* hexagonal Ca2Au3Ga6 (P-62m): ab initio molecular dynamics (r2SCAN, at a learned potential's melting point) latent heat of fusion (AIMD) 161 kJ/mol, volume change on melting 3.3 %, mean atomic volume of the crystal at the computed melting point from first-principles molecular dynamics 21.19 Å³/atom, AIMD liquid density at the calculated melting point 7.52 g/cm^3, average atomic diffusion coefficient in the melt at the calculated melting point (AIMD) 0.9 10⁻⁵ cm²/s, electronic density of states at the Fermi energy, N(EF), in the molten state at the predicted melting temperature (ab initio MD) 0.38 per eV and atom
* tetragonal PrRuGe (P4/nmm): ab initio molecular dynamics (r2SCAN, at a learned potential's melting point) latent heat of fusion (AIMD) 102.6 kJ/mol, volume change on melting 4.1 %, mean atomic volume of the crystal at the computed melting point from first-principles molecular dynamics 22.82 Å³/atom, AIMD liquid density at the calculated melting point 7.33 g/cm^3, average atomic diffusion coefficient in the melt at the calculated melting point (AIMD) 1.6 10⁻⁵ cm²/s, electronic density of states at the Fermi energy, N(EF), in the molten state at the predicted melting temperature (ab initio MD) 0.80 per eV and atom
* tetragonal LaPt2Si2 (P4/nmm): ab initio molecular dynamics (r2SCAN, at a learned potential's melting point) latent heat of fusion (AIMD) 182.5 kJ/mol, volume change on melting 10.8 %, mean atomic volume of the crystal at the computed melting point from first-principles molecular dynamics 19.78 Å³/atom, AIMD liquid density at the calculated melting point 8.87 g/cm^3, electronic density of states at the Fermi energy, N(EF), in the molten state at the predicted melting temperature (ab initio MD) 0.47 per eV and atom
* orthorhombic Ti6Ge5 (Ibam): ab initio molecular dynamics (r2SCAN, at a learned potential's melting point) latent heat of fusion (AIMD) 397 kJ/mol, volume change on melting 8.6 %, mean atomic volume of the crystal at the computed melting point from first-principles molecular dynamics 17.40 Å³/atom, AIMD liquid density at the calculated melting point 5.20 g/cm^3, average atomic diffusion coefficient in the melt at the calculated melting point (AIMD) 2.9 10⁻⁵ cm²/s, electronic density of states at the Fermi energy, N(EF), in the molten state at the predicted melting temperature (ab initio MD) 0.94 per eV and atom